Calculated properties

r2SCAN+rVV10 gives platinum (111) on top of InGaO3 (0001) (remark: this method failed a lab check: work of separation) a separation work of 1.11 J m⁻².

r2SCAN+rVV10 predicts that magnesium germanide (111) on top of Ag3PSe4 (010) has a separation work of 0.74 J m⁻², a closest atomic contact across the interface of 2.49 Å and a dipole-induced potential shift at the interface of -1.47 eV.

r2SCAN+rVV10 gives Cmce KO(010) on Pm-3m BaSnO3(100) a separation work of 1.73 J m⁻², a closest atomic contact across the interface of 2.15 Å and a dipole-induced potential shift at the interface of -2.22 eV.

r2SCAN+rVV10 gives magnesium oxide (100) on top of potassium zinc fluoride (100) a separation work of 1.71 J m⁻², a closest atomic contact across the interface of 2.04 Å and a dipole-induced potential shift at the interface of -0.494 eV.

r2SCAN+rVV10 predicts that Pm-3m RuAl(100) on I4/mcm Zr2Si(001) has a separation work of 6.43 J m⁻², a closest atomic contact across the interface of 2.35 Å and a work function difference (RuAl minus Zr2Si) of 0.16 eV.

r2SCAN+rVV10 predicts that barium stannate (100) on top of magnesium oxide (100) has a separation work of 2.42 J m⁻², a closest atomic contact across the interface of 2.11 Å and a dipole-induced potential shift at the interface of 0.515 eV.

r2SCAN+rVV10 predicts that P-3m1 Sb2Te(0001) on Fm-3m Au(111) has a separation work of 1.08 J m⁻², a closest atomic contact across the interface of 2.67 Å and a work function difference (Sb2Te minus Au) of -0.756 eV.

r2SCAN+rVV10 predicts that calcium sulfate (100) on top of copper gallium sulfide (101) has a separation work of 0.316 J m⁻², a closest atomic contact across the interface of 2.05 Å and a dipole-induced potential shift at the interface of -1.01 eV.

r2SCAN+rVV10 predicts that Pm-3m RbMnF3(111) on P63/mmc MoTe2(0001) has a separation work of 0.308 J m⁻², a closest atomic contact across the interface of 2.95 Å and a dipole-induced potential shift at the interface of 0.432 eV.

r2SCAN+rVV10 predicts that P41212 SiO2(001) on P-3m1 CaZn2P2(0001) has a separation work of 1.15 J m⁻², a closest atomic contact across the interface of 1.86 Å and a dipole-induced potential shift at the interface of 2.24 eV.

r2SCAN+rVV10 gives Au(001) on B-ended VB2(0001) (aluminium diboride structure) an ideal work of separation (W_sep) of 2.49 J m⁻², a work of adhesion Wad (at most 2γ_metal) of 2.49 J m⁻², a contact angle of 38 degrees and an interfacial separation of 2.12 Å.

r2SCAN+rVV10 predicts that nickel subsulfide (10-11) on top of Ca4P2O (001) (remark: this method failed a lab check: work of separation) has a separation work of 1.30 J m⁻².

r2SCAN+rVV10 gives strontium metaniobate (101) on top of hexagonal cadmium selenide (10-10) a separation work of 0.49 J m⁻², a closest atomic contact across the interface of 2.26 Å and a dipole-induced potential shift at the interface of -0.45 eV.

r2SCAN+rVV10 gives dimolybdenum boride (101) on top of hafnium nitride (100) a separation work of 3.41 J m⁻², a closest atomic contact across the interface of 2.13 Å and a work function difference (Mo2B minus HfN) of 1.86 eV.

r2SCAN+rVV10 gives palladium monosilicide (101) on top of titanium monosilicide (001), coincidence cell 2 a separation work of 2.56 J m⁻², a closest atomic contact across the interface of 2.34 Å and a work function difference (PdSi minus TiSi) of 0.889 eV.

r2SCAN+rVV10 predicts that thallium indium diselenide (100) on top of strontium molybdate (101) has a separation work of 0.314 J m⁻², a closest atomic contact across the interface of 2.51 Å and a dipole-induced potential shift at the interface of 1.01 eV.